We ran r2SCAN+rVV10 on orthorhombic Ca₃YLu₂Rh₆ (Cmmm, No. 65) and found that its unit cell volume is 457.6 Å³ and its number of atoms in the cell is 24.
When tetragonal NiAgIn₄ (P4/mmm, No. 123) is calculated with r2SCAN-L, the unit cell volume (Z = 1) is 132.9 Å³.
We ran MACE-MPA-0+D3(BJ) (machine-learned potential) on orthorhombic W₃MoSe₈ (Pmm2, No. 25) and found that its unit cell volume is 248.0 Å³ and its number of formula units Z is 1.
We ran r2SCAN+D4 on tetragonal SrCu₂O₂ (I4₁/amd, No. 141) and found that its unit cell volume is 288.4 Å³, its number of atoms in the cell is 20 and its volume per atom is 14.42 Å³.
We ran LAK on ZrRuNiSi2 (I-4m2) and found that its unit cell volume (10 atoms) is 148.1 Å³.
When monoclinic HfLi₄Hg (C2/m, No. 12) is calculated with r²SCAN, the unit cell volume is 224.1 Å³, the number of formula units Z is 2 and the volume per atom is 18.68 Å³.
We ran r²SCAN on cubic HoPdBi (F4̄3m, No. 216) and found that its unit cell volume is 294.1 Å³ and its number of atoms in the cell is 12.
We ran r²SCAN on tetragonal FeIr₅In₄ (P4/mmm, No. 123) and found that its unit cell volume is 161.3 Å³, its number of formula units Z is 1 and its volume per atom is 16.13 Å³.
We ran r²SCAN on Ce2PtAs2 (P63/mmc) and found that its unit cell volume (Z = 2) is 245.5 Å³.
When NdIr2 (Fd-3m) is calculated with r2SCAN0, the unit cell volume is 439.2 Å³ and the number of formula units Z is 8.
When monoclinic MnV₂O₇ (Cc, No. 9) is calculated with r2SCAN+U, the unit cell volume (Z = 16) is 2226 Å³ and the volume per atom is 13.91 Å³.
When triclinic Hf₂ZrTiO₈ (P1, No. 1) is calculated with MACE-MPA-0 (machine-learned potential), the unit cell volume (12 atoms) is 139.3 Å³.
When A15 Cr₃Ir is calculated with SevenNet-l3i5 (machine-learned potential), the unit cell volume is 100.5 Å³ and the number of atoms in the cell is 8.
We ran PBEsol on GaAlSe3 (R32) and found that its unit cell volume (hexagonal axes) is 626.6 Å³, its number of formula units Z is 6 and its volume per atom is 20.89 Å³.
We ran OFR2 on cubic TaRh₇ (Fm3̄m, No. 225) and found that its unit cell volume (32 atoms) is 446.6 Å³.
When orthorhombic Y₃AsSb₂ (Fmmm, No. 69) is calculated with CHGNet 0.3.0 (machine-learned potential), the unit cell volume is 679.9 Å³ and the number of formula units Z is 4.
When monoclinic RaSr(O₂)₂ (C2/m, No. 12) is calculated with r2SCAN+rVV10, the unit cell volume (Z = 2) is 200.0 Å³.
When tetragonal NaCo₂P₂ (I4/mmm, No. 139) is calculated with r²SCAN, the unit cell volume (10 atoms) is 153.5 Å³.
We ran PET-OMat-S (machine-learned potential) on rhombohedral VMoF₆ (R3̄, No. 148) and found that its unit cell volume (hexagonal axes, Z = 3) is 352.3 Å³.
We ran PBEsol+D3(BJ)+U on Mg2EuAs2 (P-3m1) and found that its unit cell volume (Z = 1) is 115.0 Å³ and its volume per atom is 23.01 Å³.
We ran r2SCAN+rVV10 on orthorhombic Rb₂Pt₃Te₄ (Fddd, No. 70) and found that its unit cell volume is 2234 Å³, its number of formula units Z is 8 and its volume per atom is 31.03 Å³.
We ran PBEsol on tetragonal CrNi₆P (P4/mmm, No. 123) and found that its unit cell volume is 83.66 Å³ and its number of formula units Z is 1.
When monoclinic CuNbO₃ (C2/m, No. 12) is calculated with PBEsol, the unit cell volume is 553.0 Å³ and the number of atoms in the cell is 40.
We ran PBE+D3(BJ) on trigonal In₄TeSe₂S (P3m1, No. 156) and found that its unit cell volume is 240.6 Å³ and its number of atoms in the cell is 8.